## RuNb<sub>2</sub> (I4/mmm)
LDA results
atomic volume: 15.8 Å^3/atom

## Sb<sub>3</sub>O<sub>4</sub>F (P2<sub>1</sub>/c)
r2SCAN results
atomic volume: 17.4 Å^3/atom

## Au<sub>2</sub>BaP<sub>4</sub> (I4/mmm)
PET-OMat-S (machine-learned potential) results
lowest optical phonon frequency at Γ (imaginary shown as negative): 30.47 cm-1

## CrPtTe<sub>4</sub> (P2/m)
r²SCAN+rVV10 results
max. atomic-sphere spin moment m<sub>s</sub>: 3.05 Bohr magnetons

## K2SrP4O12 (I-4), K vacancy
r²SCAN with HSE06 band edges results
remark: further charges may be stable
acceptor level (0/-1) above E<sub>v</sub>: 2.03 eV
acceptor level (0/-1) below E<sub>c</sub>: 5.61 eV

## AgYSeS (P2<sub>1</sub>), at 300 K
r2SCAN results
lattice thermal conductivity (κ<sub>l</sub>) along [100]: 1.4 W m-1 K-1
lattice thermal conductivity κ<sub>l</sub> in the b direction: 1.5 W m-1 K-1
lattice thermal conductivity along the c axis: 1.4 W m-1 K-1

## CsH<sub>3</sub>P<sub>2</sub>O<sub>6</sub> (P-1)
r2SCAN results
distance to the convex hull: 38 meV per atom
E<sub>coh</sub>: 4.44 eV/atom
volumetric mass density: 2.84 g/cm3

## FeBa<sub>2</sub>O<sub>4</sub>(0 0 1) surface (P2<sub>1</sub>/c), top layer Ba, then O
r²SCAN+U results
atom-projected moment m of the Fe atoms closest to the surface: 3.00 Bohr magnetons

## Rb2BaHgF8 (P2/m)
r2SCAN results
abs(m<sub>spin</sub>) on Hg (SOC): 0.54 Bohr magnetons
net spin magnetisation including spin-orbit coupling: 1.95 μB per formula unit

## AcPSe (I4mm)
r²SCAN+rVV10 results
Ac 6d orbital occupancy per atom: 1.9
Ac 5f orbital occupancy per atom: 0.4
occupied Ac 5f band centre relative to the VBM: -2.63 eV
P 3p orbital occupancy per atom: 3.5
Se 4p orbital occupancy per atom: 4.5
occupied Se 4p band centre relative to the VBM: -2.55 eV

## MnSeO<sub>4</sub> (Pnma)
HSE06 results
calculated direct gap E<sub>g</sub>^dir: 3.78 eV

## CaInMo2O8 (I-4)
r²SCAN+U results
distance to the convex hull: 60 meV per atom
volumetric mass density: 5.41 g/cm3

## TaSiC<sub>2</sub> (P-4m2), on the lattice of TiSiC2
PET-MAD-S 1.6 (machine-learned potential) results
remark: without LO-TO splitting
highest-frequency Γ mode without LO–TO splitting: 810 cm-1

## Cs3Sc3ZrS8 (R-3m)
r²SCAN+rVV10 shifted to the HSE06 gap results
calculated onset energy in excess of the band gap E<sub>g</sub>: 0.42 eV
lowest photon energy with direct absorption coefficient α<sub>dir</sub> ≥ 10 μm⁻¹: 3.35 eV
589 nm absorption coefficient due to k-conserving transitions: 0.00 per μm
limiting efficiency of a 0.5-micrometre-thick solar cell based on the direct absorption spectrum: 7.3 %

## ZnAg<sub>2</sub>Ca<sub>2</sub> (P4/mbm)
r2SCAN results
worst-axis resistivity scaling figure of merit ρ<sub>0</sub> × λ: 14.1 ×10⁻¹⁶ Ω m²

## NaHCl<sub>2</sub> (R-3m)
r2SCAN results
bandgap (r2SCAN, SOC not included): 6.24 eV

## In<sub>3</sub>GaAs<sub>4</sub> (P2/m)
optB88-vdW results
density of states within about 0.2 eV of the Fermi energy: 0.418 states/eV per atom

## two-layer pseudowollastonite (CaSiO<sub>3</sub>) (C2/c), Si self-interstitial (Si<sub>i</sub>)
r²SCAN with HSE06 band edges results
remark: further charges may be stable
ZPL (h⁺ capture at q = 0): 4.50 eV
relaxation energy E<sub>rel</sub> (hole capture, initial charge 0): 1.60 eV
⟨ħω⟩ (h⁺ capture, initial q = 0): 72 meV
lower bound on the HR factor for hole capture at charge 0: 22.4
crossing-point barrier for nonradiative multiphonon hole capture by the center in charge state 0: 1.31 eV
photoluminescence peak energy for radiative recombination of a valence-band hole with the defect in charge state 0: 2.90 eV

## Ga<sub>5</sub>As<sub>3</sub>Te<sub>3</sub> (Pmm2)
HSE06 results
calculated direct gap E<sub>g</sub>^dir: 0.43 eV
calculated fundamental gap including spin–orbit effects: 0.38 eV
calculated minimum direct band gap with spin-orbit coupling: 0.42 eV

## WMoNiAl (F-43m), on the lattice of TaMoNiAl
LDA results
net magnetic moment μ: 0.00 Bohr magnetons per atom

## AlAu<sub>4</sub>Ag (Cmmm)
r2SCAN results
L* (CIELAB colour): 89
CIELAB a*: -1
CIELAB b*: 13
C* value in CIELAB color space: 13

## Ga<sub>4</sub>AuCu<sub>3</sub>Ca<sub>2</sub> (P-4m2)
r2SCAN results
unscreened plasma energy of the conduction electrons: 5.91 eV
minimum unscreened ħω_p over polarizations: 4.44 eV
lowest plasmon energy: 12.43 eV
Q<sub>LSP</sub> (−ε′/ε″) at 633 nm: 1.2
solar absorptance of an opaque sample: 25 %
daylight transmittance of a 10 nm film: 32 %

## amorphous In36Zn36Ge28 oxide
r²SCAN+rVV10 results
remark: a learned potential made the glass
specific mass: 5.78 g/cm3

## Pd3Co2In2 (C2/m)
r2SCAN results
density of states within about 0.2 eV of the Fermi energy: 0.489 states/eV per atom
spin polarisation of the electronic states near the Fermi level: -34.81 %
maximum local spin moment: 1.914 Bohr magnetons